Calculated properties

According to r²SCAN+U, La2CoPtO6 (space group P21/c) (at 600 K) has an upper cut-off frequency enclosing 50% of the integrated spectral thermal conductivity κ(ω) for 100 nm grains of 61 cm-1 and an upper cut-off frequency enclosing 90% of the integrated spectral thermal conductivity κ(ω) for 100 nm grains of 227 cm-1.
According to r2SCAN meta-GGA, Ga17Al12 (space group I-43m) has a L* (CIELAB colour) of 97, a colour parameter a* of 0.00, a b* value of 0.00 and a CIELAB chroma C* of 0.00.
According to r²SCAN+D3(BJ), ZrTiTe<sub>4</sub>Br<sub>4</sub> (space group C2) (remark: without LO-TO splitting) has a maximum zone-center phonon frequency (no LO-TO splitting) of 256 cm-1.
According to HSE06 hybrid DFT, the Zr<sub>Y</sub> defect in Y<sub>3</sub>CuGeS<sub>7</sub> (space group P6<sub>3</sub>) has a donor level (+/0) above E<sub>v</sub> of 2.00 eV, a donor level (+/0) below E<sub>c</sub> of 0.86 eV, a transition level (0/3-) above E<sub>v</sub> of 2.47 eV and a transition level (0/3-) below E<sub>c</sub> of 0.39 eV.
At the r2SCAN meta-GGA level, Cd<sub>2</sub>Mg<sub>2</sub>HgZnS<sub>6</sub> (space group Cm) shows an electron effective mass m* of 0.21 m0.
According to r²SCAN+rVV10 with HSE06 band edges, the F<sub>S</sub> defect in alpha-dilanthanum trisulfide (site 4c at 0.01 0.25 0.39) has a donor level (+/0) above E<sub>v</sub> of 1.71 eV and a donor level (+/0) below E<sub>c</sub> of 0.02 eV.
According to r²SCAN+rVV10, P42/mnm TaO2(100) on Pnna BiNbO4(010) has a d<sub>min</sub> (film–substrate) of 1.84 Å and a dipole potential step across the interface of 2.71 eV.
According to r2SCAN meta-GGA, YScO<sub>2</sub>Se (space group P2<sub>1</sub>/m) has a hole mass along the b-axis of 0.31 m0, a hole mass 17° off the ab-plane normal of 2.0 m0 and a hole effective mass at 17° from the a axis of 11 m0.